crystal	space group	method	result
Zn5Ga	Cmmm	DFT-r2SCAN	unscreened plasma energy of free electrons 11.34 eV; least unscreened plasma energy over polarisations 11.11 eV; lowest plasmon 12.68 eV; plasmonic quality −ε1/ε2 at 633 nm 4.3; sunlight absorbed by an opaque piece 9 %; daylight through a 10 nm film 20 %
RhMg$_{11}$Y	C2/m, no. 12	DFT-r2SCAN	unscreened plasma energy of free electrons 4.20 eV; least unscreened plasma energy over polarisations 4.09 eV; lowest plasmon 11.29 eV; plasmonic quality −ε1/ε2 at 633 nm 0.60; sunlight absorbed by an opaque piece 28 %; daylight through a 10 nm film 23 %
Ru$_{2}$CaB$_{6}$	Immm, no. 71	DFT-r2SCAN	unscreened plasma energy of free electrons 3.49 eV; least unscreened plasma energy over polarisations 2.98 eV; lowest plasmon 20.68 eV; sunlight absorbed by an opaque piece 45 %; daylight through a 10 nm film 29 %; width of hyperbolic range 0.00 eV
Tb2FeSi2	C2/m	DFT-r2SCAN	unscreened plasma energy of free electrons 1.28 eV; least unscreened plasma energy over polarisations 1.04 eV; lowest plasmon 15.78 eV; sunlight absorbed by an opaque piece 50 %; daylight through a 10 nm film 29 %; width of hyperbolic range 0.00 eV
Zn$_{3}$AuAg$_{4}$Ba$_{2}$	P$\bar{4}$m2, no. 115	DFT-r2SCAN	unscreened plasma energy of free electrons 4.68 eV; least unscreened plasma energy over polarisations 4.02 eV; lowest plasmon 7.63 eV; plasmonic quality −ε1/ε2 at 633 nm 0.56; sunlight absorbed by an opaque piece 30 %; daylight through a 10 nm film 29 %
YbNi5	P6/mmm	DFT-r2SCAN	unscreened plasma energy of free electrons 4.26 eV; least unscreened plasma energy over polarisations 4.06 eV; lowest plasmon 8.07 eV; plasmonic quality −ε1/ε2 at 633 nm 0.41; sunlight absorbed by an opaque piece 34 %; daylight through a 10 nm film 24 %
SmRhGe	Pnma	DFT-r2SCAN	unscreened plasma energy of free electrons 2.99 eV; least unscreened plasma energy over polarisations 2.69 eV; lowest plasmon 15.68 eV; sunlight absorbed by an opaque piece 49 %; daylight through a 10 nm film 28 %; width of hyperbolic range 0.00 eV
Zn$_{4}$Cu$_{3}$Pt$_{2}$	C2/m, no. 12	DFT-r2SCAN	unscreened plasma energy of free electrons 6.92 eV; least unscreened plasma energy over polarisations 5.88 eV; lowest plasmon 14.86 eV; plasmonic quality −ε1/ε2 at 633 nm 1.6; sunlight absorbed by an opaque piece 26 %; daylight through a 10 nm film 39 %